First-principles data

Calculations on rock salt yttrium monoselenide with PBE yield an elastic constant C44 of 13.23 GPa, a Poisson's ratio (Hill average) of 0.327, a longitudinal speed of sound in a polycrystal of 4.558 km/s, a transverse speed of sound in a polycrystal of 2.314 km/s and an elastic Debye temperature of 267.7 K.

Calculations on NbWMo2 in Fm-3m with PBEsol yield an elastic constant C44 of 100.6 GPa, a Poisson's ratio (Hill average) of 0.305, a longitudinal speed of sound in a polycrystal of 5.927 km/s, a transverse speed of sound in a polycrystal of 3.141 km/s and an elastic Debye temperature of 415.9 K.

Calculations on trigonal AgCuTi in No. 156 with EAM (force field) yield an elastic constant C44 of 31.27 GPa, a Poisson's ratio (Hill average) of 0.359, a longitudinal speed of sound in a polycrystal of 4.535 km/s, a transverse speed of sound in a polycrystal of 2.126 km/s and an elastic Debye temperature of 282.4 K.

Calculations on rock salt titanium nitride in No. 225 (7.5 GPa) with PBEsol yield an elastic constant C44 of 178.5 GPa, a Poisson's ratio (Hill average) of 0.232, a longitudinal speed of sound in a polycrystal of 10.50 km/s, a transverse speed of sound in a polycrystal of 6.205 km/s and an elastic Debye temperature of 981.2 K. Measurements on TiN (B1, Fm-3m) at ambient pressure find a Debye temperature of 636 K (calorimetric, computed per mole of metal atoms only, low-temperature specific heat). Measurements on TiN (Fm-3m) at ambient pressure find a Poisson's ratio of 0.25, a longitudinal speed of sound of 9.4 km/s (Brillouin scattering) and a transverse speed of sound of 5.72 km/s (Brillouin scattering). Measurements on TiN (cubic, Fm-3m) at ambient pressure find a C44 of 163 GPa.